PBEsol run on trigonal Al1 As2 In2 N1 (P3̄m1, No. 164) finished: conventional cell volume (Z = 1) = 106.1 Å³
r2SCAN run on orthorhombic LuAgSe₂ (lutetium silver selenide) (Pnma, No. 62) finished: conventional cell volume (Z = 4) = 392.2 Å³
SevenNet-0 (machine-learned potential) run on monoclinic WInO₄ (tungsten indium oxide) (P2₁/c, No. 14) finished: conventional cell volume (12 atoms) = 152.2 Å³, volume per atom = 12.68 Å³
r2SCAN run on tetragonal intermetallic Fe₂Pt (I4/mmm, No. 139) finished: conventional cell volume (Z = 2) = 79.38 Å³
r2SCAN+U run on orthorhombic Cs₂CrCl₄ (cesium tetrachlorochromate(II)) (Cmce, No. 64) finished: conventional cell volume (28 atoms) = 908.9 Å³
PBEsol run on rhombohedral K₃RbBeAs₂ (potassium rubidium beryllium arsenide) (R3m, No. 160) finished: conventional cell volume (hexagonal axes, Z = 3) = 722.2 Å³
OFR2 run on ScN (P-6m2) finished: conventional cell volume = 23.17 Å³, number of atoms in the cell = 2
PET-OMAD-S (machine-learned potential) run on AlB2-type TiB2 (P6/mmm) finished: conventional cell volume (Z = 1) = 25.12 Å³